[r2SCAN meta-GGA] LaYZn2As2O2 (P4mm, #99), self-localized electron (remark: no self-trapped carrier was found): trapping energy = 0.00 eV
[r2SCAN+rVV10 with HSE06 band edges] KBr (100) (Fm-3m)/Ag2ZnSiS4 (010) (Pc) junction: valence offset (film less substrate) = -1.15 eV, conduction offset (film less substrate) = 1.39 eV